First-principles data

Gd0.375Y0.625NbO4 (space group No. 15), randomly substituted solid solution by r2SCAN meta-GGA → interaction parameter Ω 0.017 eV per shared site, volumetric mass density 6.03 g/cm3, relative volume of mixing ΔV_mix/V_Vegard 0.0 %